Computed values

With HSE06+D3, we obtain for Hg2 Mg1 Te3 in Cc a total spin moment of 0.00 μB per formula unit.